formula & space group & system & theory & remark & result & observed \\
\hline
hexagonal AuLuGe (10$\bar{1}$1) & P6$_3$mc & - & DFT (r2SCAN) & - & surface formation energy 1.3 J/m2 & - \\
orthorhombic SnSbO$_2$Br & Cmcm & - & DFT (r2SCAN) & - & E_above_hull 81 meV atom⁻¹; atomization energy per atom 3.79 eV/atom; volumetric mass density 6.07 g/cm^3; formation energy with SOC -1.208 eV/atom & - \\
Ti5MnC6 & C2/m & - & DFT (r2SCAN) & - & net magnetic moment μ 0.0 Bohr magnetons per atom & - \\
hexagonal SnHf$_4$C$_3$ & P6$_3$/mmc & - & DFT (r2SCAN) & - & rigidity modulus 132 GPa; elastic modulus (E) 320 GPa; Poisson's ratio σ 0.21; volumetric mass density 12.1 g/cm^3; bulk modulus under hydrostatic loading 183 GPa; elastic anisotropy index Aᵁ 0.02 & - \\
monoclinic Cr$_3$LaO$_6$ & C2/m & temperature: 600 & Boltzmann equation in r2SCAN+U & without scattering by spins & average lattice thermal conductivity at 600 K (r2SCAN+U) 8.80 W/m·K; smallest principal value of the lattice thermal conductivity tensor at 600 K from the Boltzmann transport equation with r²SCAN+U 5.78 W/m·K; ratio of maximum to minimum directional lattice thermal conductivity at 600 K from the Boltzmann transport equation with r2SCAN+U 2.03 & - \\
hexagonal Sn$_2$In$_3$RuCa$_3$ & P$\bar{6}$2m & - & DFT (r2SCAN) & - & DOS at E$_F$ 0.64 per eV per atom & - \\
NiRhAl3 & Cmcm & - & mBEEF & - & V/N 13 Å³/atom & - \\
orthorhombic Zn$_5$Ca$_2$Ge$_3$ & Ibam & - & DFT (r2SCAN) & - & principal component of the electric field gradient at the calcium site 1.01 ×10²¹ V/m²; (V$_{xx}$ − V$_{yy}$)/V$_{zz}$ at the Ca site 0.20; magnitude of e²qQ/h at the Ca site 1.00 MHz; Ca NQR frequency ν$_{NQR}$ (highest line) 0.214 MHz & - \\
CeSn3 & Pm-3m & - & BEEF-vdW & - & bulk modulus 53 GPa & bulk modulus 55 GPa \\
Zr6C2N & P-31m & Hf substituting for Zr, 1 in 18 & DFT (PBEsol) & - & DOS within ~0.4 eV of E$_F$ 0.832 states/eV per atom & - \\
2H-zinc monoselenide & - & substitutional As impurity at the Se site & r2SCAN with HSE06 band edges & further charges may be stable & acceptor ionization energy (0/-) 0.70 eV; acceptor level (0/-) below E$_c$ 1.75 eV & ZnSe (F-43m): defect level above the valence band 110 meV (for As, acceptor, approximate value) \\
monoclinic C$_{10}$H$_{18}$P$_2$Sn & C2/c & - & r2SCAN+rVV10 shifted to the HSE06 gap & - & threshold energy for direct absorption of 1 per micrometer 3.42 eV; calculated onset–gap separation (E$_{onset}$ − E$_{gap}$) 0.32 eV; threshold energy for direct absorption of 10 per micrometer 3.55 eV; direct absorption coefficient at 589 nm 0.00 per μm; photovoltaic efficiency limit of a 0.5 μm film from direct optical transitions 1.7 % & - \\
MnOs2Al3 & Cmmm & - & HISS & - & DOS within ~0.4 eV of E$_F$ 0.194 states/eV per atom; largest local spin magnetic moment μ$_{spin}$ 4.080 Bohr magnetons & - \\
hexagonal Zn$_2$Sr$_2$Sb$_2$O (0001) & P6$_3$/mmc & outermost layer SrO, subsurface Zn, from the bulk band edges & hybrid DFT (HSE06) & - & surface ionization potential 2.2 eV & - \\
monoclinic Cu$_2$C$_2$N$_3$H$_2$Br$_2$ & C2/c & - & DFT (r2SCAN) & - & Cu phonon band center 144 1/cm; C phonon band center 894 1/cm; N phonon band center 749 1/cm; H phonon band center 1661 1/cm; Br phonon band center 103 1/cm & - \\
triclinic CoMgGe$_2$O$_6$ & P$\bar{1}$ & T = 600 K & r2SCAN+U & - & phonon thermal conductivity (κ$_{ph}$) 5.4 W/m·K; κ$_L$ (isotopically pure) 5.4 W/m·K; κ$_{ph}$ with boundary scattering for 100 nm grains 4.0 W/m·K; phonon thermal diffusivity D$_{ph}$ 1.6 mm²/s; C$_V$/V 3.43 MJ/(m³ K); heat-capacity-weighted phonon–phonon linewidth in per cent of frequency 3.1 & - \\